DFT results

compound	space group	experiment	method	result
YGaO3	R3c, #161	-	DFT (r2SCAN)	mass density 6.13 g/cm³; energy above the lowest-energy combination of other phases 83 meV/atom; cohesive energy (E_coh) 6.04 eV atom⁻¹
K4Te3	P4/mmm, #123	-	r2SCAN+rVV10	mass density 3.12 g/cm³; energy above the lowest-energy combination of other phases 141 meV/atom; cohesive energy (E_coh) 2.57 eV atom⁻¹; total density of states (TDOS) at EF 0.11 per eV per atom
Th2Pt2In	P4/mbm, #127	-	DFT (r2SCAN)	mass density 13.34 g/cm³; energy above the lowest-energy combination of other phases -29 meV/atom; cohesive energy (E_coh) 6.33 eV atom⁻¹; total density of states (TDOS) at EF 0.63 per eV per atom
K6Ni5Mn6O23	P1, #1	-	r2SCAN+U	mass density 3.99 g/cm³
C6H3O2NCl2	P21/m, #11	-	r2SCAN+D4	mass density 1.81 g/cm³; energy above the lowest-energy combination of other phases 452 meV/atom
TlFe2S2	Cmmm, #65	-	r2SCAN+rVV10	mass density 6.59 g/cm³; energy above the lowest-energy combination of other phases 17 meV/atom; cohesive energy (E_coh) 4.14 eV atom⁻¹; total density of states (TDOS) at EF 0.16 per eV per atom
Na4CaP6O18	C2/c, #15	-	DFT (r2SCAN)	mass density 2.74 g/cm³; energy above the lowest-energy combination of other phases 6 meV/atom; cohesive energy (E_coh) 5.19 eV atom⁻¹
MgSiO2(OH)2	Pm	MgSiO2(OH)2 (phase H, Pnnm): density 3.47 g/cm³	r2SCAN+rVV10	mass density 3.43 g/cm³; energy above the lowest-energy combination of other phases 113 meV/atom; cohesive energy (E_coh) 5.09 eV atom⁻¹
Pb3Zn3V2TeO14	P321	density 6.343 g/cm³ (trigonal, X-ray density)	r2SCAN+rVV10	mass density 6.42 g/cm³; energy above the lowest-energy combination of other phases -8 meV/atom; cohesive energy (E_coh) 4.76 eV atom⁻¹
MnTa2N4	Fd-3m, #227	-	DFT (r2SCAN)	mass density 9.25 g/cm³; energy above the lowest-energy combination of other phases 39 meV/atom; cohesive energy (E_coh) 6.54 eV atom⁻¹; total density of states (TDOS) at EF 0.03 per eV per atom
Y3Ag2Hg3	P-62m, #189	-	DFT (LDA)	mass density 10.08 g/cm³; total density of states (TDOS) at EF 0.86 per eV per atom
BaCdPb	P63/mmc, #194	-	DFT (r2SCAN)	mass density 7.07 g/cm³; cohesive energy (E_coh) 2.58 eV atom⁻¹; total density of states (TDOS) at EF 0.05 per eV per atom
SrPd2Si2	I4/mmm, #139	-	DFT (PBEsol)	mass density 6.55 g/cm³; total density of states (TDOS) at EF 0.57 per eV per atom
ZnSbAs	Pna21	-	r2SCAN+D4	mass density 5.41 g/cm³
barium chlorite (Ba(ClO2)2)	C2, #5	-	DFT (r2SCAN)	mass density 3.49 g/cm³; energy above the lowest-energy combination of other phases 432 meV/atom; cohesive energy (E_coh) 3.13 eV atom⁻¹
TiWO4	C2/m, #12	-	DFT (r2SCAN)	mass density 7.65 g/cm³; energy above the lowest-energy combination of other phases 27 meV/atom; cohesive energy (E_coh) 6.69 eV atom⁻¹; total density of states (TDOS) at EF 0.30 per eV per atom
NaAgZr2F11	P-1, #2	-	DFT (r2SCAN)	mass density 3.78 g/cm³; energy above the lowest-energy combination of other phases 27 meV/atom; cohesive energy (E_coh) 5.03 eV atom⁻¹
Ca3Ge	Pnma, #62	-	DFT (r2SCAN)	mass density 2.50 g/cm³; energy above the lowest-energy combination of other phases 70 meV/atom; cohesive energy (E_coh) 3.00 eV atom⁻¹; total density of states (TDOS) at EF 0.18 per eV per atom
SmScSi	P4/nmm, #129	-	DFT (PBE)	mass density 5.21 g/cm³; total density of states (TDOS) at EF 1.02 per eV per atom
LaBiO2Te	I4mm, #107	-	r2SCAN+D4	mass density 8.00 g/cm³; energy above the lowest-energy combination of other phases 40 meV/atom
inverse spinel nickel manganite	Imma, #74	-	r2SCAN+U	mass density 5.21 g/cm³
HfWRuC	P-6m2	-	DFT (r2SCAN)	mass density 14.32 g/cm³; average nearest-neighbor distance ⟨dNN⟩ 2.314 Å; unit cell dimension a 3.054 Å; lattice parameter c 13.65 Å; average Ru-site bond length (12 nearest neighbors) 2.906 Å
LiGaH4	P-43m	-	r2SCAN+rVV10	mass density 2.05 g/cm³; cohesive energy (E_coh) 2.43 eV atom⁻¹
La2FeGa6	Fm-3m, #225	-	DFT (r2SCAN)	mass density 6.92 g/cm³; energy above the lowest-energy combination of other phases 59 meV/atom; cohesive energy (E_coh) 3.84 eV atom⁻¹; total density of states (TDOS) at EF 0.32 per eV per atom